r2SCAN predicts that Ti₆AgS₁₂ in C2/m has an average QTAIM charge of Ag of 0.58 e, an average QTAIM charge of Ti of 1.84 e and an average QTAIM charge of S of -0.97 e.

r2SCAN predicts that ScAgCaSe₃ in Cmcm has an average QTAIM charge of Ag of 0.10 e, an average QTAIM charge of Ca of 1.53 e, an average QTAIM charge of Sc of 1.81 e and an average QTAIM charge of Se of -1.15 e.

r2SCAN gives LiAc2TaS6 in R-3 an average QTAIM charge of Li of 0.89 e, an average QTAIM charge of Ac of 2.14 e, an average QTAIM charge of Ta of 2.28 e and an average QTAIM charge of S of -1.24 e.

r2SCAN predicts that Ta₂LaCsO₇ in P4/mmm has an average QTAIM charge of Cs of 0.90 e, an average QTAIM charge of La of 2.20 e, an average QTAIM charge of Ta of 2.97 e and an average QTAIM charge of O of -1.29 e.